Calculated properties

We ran r²SCAN on rhombohedral Pd₂Ir₇La₃ (R3̄m) and found that its N(E_F) including spin-orbit coupling is 0.82 per eV per atom.
We ran r2SCAN with spin–orbit coupling on monoclinic LaAsP₄ (P2₁/m) (remark: The undoped crystal's own electrons and holes change the coefficient by 10 μV/K or more up to 10¹⁸ per cm³ at 300 K, up to 10¹⁹ at 600 K and up to 10²⁰ at 900 K, and the second set's often at heavier doping and lower temperature too. Those values, of which some even have their sign reversed, hang on the gap, and on giving electrons and holes the same relaxation time. r2SCAN usually makes a gap too narrow. HSE06 gives these bands a gap of 0.63 eV) and found that its σ/τ at zero doping and T = 300 K is 0.010 ×10¹⁸ per Ω m s, its σ/τ at zero doping and T = 600 K is 0.42 ×10¹⁸ per Ω m s and its σ/τ at zero doping and T = 900 K is 1.8 ×10¹⁸ per Ω m s.
When monoclinic Pd₄Mn₃Fe₂ (C2/m) is calculated with PET-OMat-S (machine-learned potential) (remark: not the ground state; without LO-TO splitting), the maximum zone-center phonon frequency (no LO-TO splitting) is 243 cm-1.
When monoclinic WBiO₄F (C2/m) is calculated with r²SCAN, the F_vib(50 K) is 58 meV per atom, the F_vib(100 K) is 54 meV per atom, the F_vib(200 K) is 38 meV per atom, the F_vib(298 K) is 12 meV per atom, the F_vib(600 K) is -102 meV per atom and the F_vib(1000 K) is -309 meV per atom.
We ran r2SCAN with spin–orbit coupling on holes in monoclinic SnCaSiO₅ (C2/c) and found that its Seebeck coefficient α for a doping density of 1e+18/cm³ at 900 K is 793 μV/K, its Seebeck coefficient α for a doping density of 1e+19/cm³ at 900 K is 594 μV/K, its Seebeck coefficient α for a doping density of 1e+20/cm³ at 900 K is 396 μV/K and its Seebeck coefficient α for a doping density of 1e+21/cm³ at 900 K is 195 μV/K.
When the (100) surface of Li2RaSiS4 (I-42m) (6.6 Å film) is calculated with N12, the theoretical lowest direct bandgap is 2.983 eV.
We ran DFT-LDA on Mo2O2IBr3 (P1) (remark: doubtful: this method may have relaxed the cell to another structure than the given one) and found that its magnetic moment per atom is 0.00 μB/atom.
We ran HSE on rhombohedral InGeSe (R3̄m) and found that its theoretical direct gap E_g^dir is 0.57 eV.
When monoclinic K₂MnF₅·H₂O (P2₁/m) is calculated with r2SCAN+U, the n(K 3p) per atom summed over filled states is 6.0, the centre of gravity of the occupied K 3p states with respect to the top of the valence band is -11.47 eV, the n(Mn 3d) per atom summed over filled states is 4.8, the centre of gravity of the occupied Mn 3d states with respect to the top of the valence band is -3.51 eV, the n(O 2p) per atom summed over filled states is 5.1 and the centre of gravity of the occupied O 2p states with respect to the top of the valence band is -3.76 eV.
We ran r²SCAN on the 193Ir Mössbauer resonance in cubic CuIrZr₂ (Fm3̄m) and found that its Ir Mössbauer isomer shift with respect to iridium metal is 2.11 mm/s and its ΔE_Q(Ir) is 0.00 mm/s.
When V_Pt in rhombohedral PtZnSr₃O₆ (R3̄c) is calculated with r2SCAN with HSE06 band edges (remark: further charges may be stable), the PL FWHM (300 K, electron capture, initial charge -3) is 0.62 eV.
When tetragonal Al₂InAg₂ (P4/mbm) is calculated with r²SCAN, the n(Al 3p) per atom summed over filled states is 2.4 and the mean energy of the filled aluminum 3p states measured from the Fermi level is -3.83 eV.